Simulation summary

When monoclinic KCeGeSe₄ in #4 is calculated with r2SCAN+rVV10, the energy above the ground-state hull is 0.0 meV per atom, the E_coh per atom is 4.21 eV/atom and the ρ is 4.62 g/cm3. As measured, KCeGeSe4 (monoclinic) has a density of 4.57 g/cm³ (calculated from X-ray cell).

We ran r2SCAN meta-GGA on orthorhombic SrHoCuS₃ in #63 (remark: 4f levels left out) and found that its energy above the ground-state hull is 0.0 meV per atom and its ρ is 5.29 g/cm3.

When orthorhombic RbK₂AgO₂ in #58 is calculated with r2SCAN meta-GGA, the energy above the ground-state hull is 5 meV per atom, the E_coh per atom is 2.88 eV/atom and the ρ is 3.60 g/cm3.

When monoclinic Tl₂TcBr₄Cl₂ in #12 is calculated with r2SCAN+rVV10, the energy above the ground-state hull is 0.0 meV per atom, the E_coh per atom is 3.17 eV/atom, the ρ is 5.85 g/cm3 and the formation energy with SOC is -0.914 eV/atom.

We ran r2SCAN meta-GGA on Na6O(AsO4)Br in F-43m and found that its energy above the ground-state hull is 7 meV per atom, its E_coh per atom is 3.65 eV/atom and its ρ is 2.85 g/cm3.

When trigonal CsDyVBr₆ in #149 is calculated with r2SCAN+U+rVV10 (remark: 4f levels left out), the energy above the ground-state hull is 53 meV per atom, the ρ is 4.01 g/cm3 and the non-4f contribution to the total magnetic moment is 3 μB per formula unit.

We ran r2SCAN+rVV10 on rhombohedral FrGdPo₂ in #166 and found that its energy above the ground-state hull is 0.0 meV per atom, its ρ is 7.71 g/cm3 and its formation energy with SOC is -1.249 eV/atom.

We ran r2SCAN meta-GGA on trigonal RbMnNpO₆ in #149 and found that its energy above the ground-state hull is 102 meV per atom, its E_coh per atom is 5.15 eV/atom, its ρ is 5.24 g/cm3 and its formation energy with SOC is -2.374 eV/atom.

When monoclinic Sr₃AuIn in #12 is calculated with r2SCAN meta-GGA, the energy above the ground-state hull is 73 meV per atom, the E_coh per atom is 2.77 eV/atom, the ρ is 5.19 g/cm3 and the formation energy with SOC is -0.531 eV/atom.

We ran r2SCAN+U on monoclinic Ba₂CuZnFe₂F₁₄ in #15 and found that its energy above the ground-state hull is 18 meV per atom and its ρ is 4.94 g/cm3.

When monoclinic CdAl₂Br₈ (cadmium tetrabromoaluminate) in #12 is calculated with r2SCAN+rVV10, the energy above the ground-state hull is 7 meV per atom, the E_coh per atom is 3.07 eV/atom and the ρ is 3.87 g/cm3.

When monoclinic Rb₃UI₂Br₆ in #12 is calculated with r2SCAN+U, the energy above the ground-state hull is 100 meV per atom and the ρ is 3.83 g/cm3.